Calculated properties

According to hybrid DFT (HSE06), V<sub>3</sub>B<sub>4</sub> (Immm, No. 71) (cell parameters taken from Mo<sub>3</sub>B<sub>4</sub>) has a density of states N(E) averaged over approximately E<sub>F</sub> ± 0.2 eV of 0.344 states/eV per atom. According to DFT (r2SCAN), CoNiFe<sub>6</sub> (Cmmm, No. 65) has a density of states N(E) averaged over approximately E<sub>F</sub> ± 0.2 eV of 0.596 states/eV per atom, a spin polarization ratio near the Fermi energy of -55.92 % and a largest on-site spin moment of 2.854 Bohr magnetons.